## Zn3TeSe2 in Cc
AMSET without the carriers' screening of phonons (r2SCAN's bands fitted to HSE06's, with spin-orbit coupling) results
relative contribution of polar optical phonons to hole scattering in the pure crystal at 900 K: 94 %
AMSET peak σS² along the most favorable axis divided by σS² along the least favorable axis at equal p-type doping and 900 K: 1.4
maximum p-type power factor along the best axis at 900 K from AMSET: 13.5 μW/(cm K²)
AMSET-predicted p-type electrical conductivity at a carrier density of 10¹⁹ cm⁻³ and T = 900 K: 14 S/cm
AMSET-calculated mobility at 900 K for a hole concentration of 10¹⁹ cm⁻³: 9 cm² V⁻¹ s⁻¹

## LiSrSb in Pnma
AMSET without the carriers' screening of phonons (r2SCAN's bands fitted to HSE06's, with spin-orbit coupling) results
relative contribution of polar optical phonons to hole scattering in the pure crystal at 900 K: 98 %
AMSET peak σS² along the most favorable axis divided by σS² along the least favorable axis at equal p-type doping and 900 K: 1.2
maximum p-type power factor along the best axis at 900 K from AMSET: 7.3 μW/(cm K²)
AMSET-predicted p-type electrical conductivity at a carrier density of 10¹⁹ cm⁻³ and T = 900 K: 27 S/cm
AMSET-calculated mobility at 900 K for a hole concentration of 10¹⁹ cm⁻³: 17 cm² V⁻¹ s⁻¹